Computed values

Crystal; Space group; Functional; Result
YAg7Zn5; Imm2, No. 44; r2SCAN; average volume per atom 16.9 Å³/atom
Mg5Au3Zn; P6_3/mcm, No. 193; r2SCAN; D(EF) with spin-orbit interaction 0.30 per eV per atom
ZrMn6Ga6; Imm2, No. 44; r2SCAN; "partial DOS of Zr 4d states at EF per eV and Zr atom 0.64; partial DOS of Mn 3d states at EF per eV and Mn atom 0.49; partial DOS of Ga 4s states at EF per eV and Ga atom 0.030; partial DOS of Ga 4p states at EF per eV and Ga atom 0.20"
TlMgPuCl6; P-31c, No. 163; r2SCAN+rVV10; "E_hull 63 meV atom⁻¹; E_coh per atom 3.83 eV per atom; D_calc 4.22 g/cc; E_form (SOC) -2.052 eV per atom"